Computed values

## Sr3NF3 (P21/m)
PBEsol+D3 results
conventional cell volume: 251.4 Å³
number of formula units Z: 2

## Ga4AlP2As3 (Imm2)
PET-MAD-S 1.6 (machine-learned potential) results
unit cell volume: 435.8 Å³
number of formula units Z: 2

## GeSi2N4 (P21/m)
r²SCAN results
conventional cell volume: 154.1 Å³
number of formula units Z: 2

## Hf3S5Se (Cm)
PET-MAD-S 1.6+D3(BJ) (machine-learned potential) results
volume of the conventional unit cell: 412.5 Å³
number of atoms in the cell: 18

## Ta3TiCo2 (Fmm2)
PET-OMat-S (machine-learned potential) results
unit cell volume: 367.1 Å³
number of formula units Z: 4
volume per atom: 15.30 Å³

## KCu4S3 (P4/mmm)
r2SCAN+rVV10 results
unit-cell volume (Z = 1): 135.4 Å³

## O3-NaTiO2
r2SCAN+U+rVV10 results
unit-cell volume (hexagonal axes, Z = 3): 131.0 Å³
volume per atom: 10.92 Å³

## AgB3O5 (Pna21)
r²SCAN results
unit cell volume (Z = 4): 369.0 Å³
volume per atom: 10.25 Å³

## Ba2CdO3 (P-3m1)
optB88-vdW results
unit cell volume (Z = 1): 110.8 Å³
volume per atom: 18.47 Å³

## hexagonal diamond Si (P63/mmc)
RPBE results
cell volume V (4 atoms): 82.98 Å³

## TaW7 (P4/mmm)
r²SCAN results
cell volume (Z = 1): 128.9 Å³

## 3R-ScAgO2
GGA-PBE results
cell volume V (hexagonal axes): 170.3 Å³
number of atoms in the cell: 12

## LaZr2Si (Cmcm)
MACE-MPA-0 (machine-learned potential) results
cell volume: 385.2 Å³
number of atoms in the cell: 16

## Lu2HfO5 (P-1)
r²SCAN results
unit cell volume (Z = 4): 409.0 Å³

## Zn4SSe3 (Pc)
Stillinger-Weber (force field) results
volume of the conventional unit cell (16 atoms): 353.3 Å³

## Ni2HfAs2 (P-3m1)
PET-OMat-S (machine-learned potential) results
conventional cell volume: 80.75 Å³
number of atoms in the cell: 5

## Zr2TaMoGe2 (Pmc21)
GGA-PBEsol results
unit cell volume (Z = 2): 210.6 Å³
volume per atom: 17.55 Å³

## BaNi2Pb2O7 (I4/mmm)
SevenNet-0 (machine-learned potential) results
remark: not the ground state
conventional cell volume: 333.4 Å³
number of atoms in the cell: 24

## TiGeSi2O8 (Imm2)
MACE-MPA-0 (machine-learned potential) results
cell volume V: 218.2 Å³
number of atoms in the cell: 24

## BaTiP2 (Cmcm)
MACE-MPA-0+D3(BJ) (machine-learned potential) results
volume of the conventional unit cell (Z = 4): 366.3 Å³

## WSeS (P31m)
r2SCAN+rVV10 results
unit cell volume (9 atoms): 182.2 Å³
volume per atom: 20.25 Å³

## SrCa2Sb2 (P-3m1)
r²SCAN results
unit-cell volume (Z = 1): 183.4 Å³
volume per atom: 36.67 Å³

## ordered Ba2.5Sr0.5S2O (C2/m)
HSE results
volume of the conventional unit cell: 675.1 Å³
number of atoms in the cell: 24

## Mg2PbSnTe4 (P2/m)
BEEF-vdW results
unit-cell volume: 250.3 Å³
number of formula units Z: 1
volume per atom: 31.28 Å³

## Be8HfNb3 (Fmmm)
r²SCAN results
conventional cell volume (Z = 4): 573.2 Å³

## ScBi (Pm-3m)
GGA-PBEsol results
unit cell volume: 49.38 Å³
number of formula units Z: 1
volume per atom: 24.69 Å³

## CsNaLiTaS4 (I-4)
r2SCAN+D3(BJ)+SOC results
volume of the conventional unit cell (Z = 2): 433.7 Å³

## HfO2 (P42/nmc)
revPBE results
conventional cell volume: 69.43 Å³
number of formula units Z: 2

## Al3PAs2 (I-4m2)
r²SCAN results
cell volume V: 264.9 Å³
number of formula units Z: 2

## La2Y3Ge4 (P21/c)
r2SCAN+rVV10 results
unit cell volume (18 atoms): 461.3 Å³

## Y11Ni4Ge6 (C2/m)
r²SCAN results
unit cell volume (Z = 2): 947.9 Å³

## YC (P63/mmc)
SevenNet-l3i5 (machine-learned potential) results
cell volume V: 67.30 Å³
number of atoms in the cell: 4
volume per atom: 16.83 Å³